EAM (force field) run on FePd [Pm-3m, no. 221] (remark: not the ground state) finished: unit cell volume (2 atoms) = 26.29 Å³, volume per atom = 13.15 Å³
r²SCAN run on SrIr2 [P6_3/mmc, no. 194] finished: unit cell volume = 227.4 Å³, number of atoms in the cell = 12, volume per atom = 18.95 Å³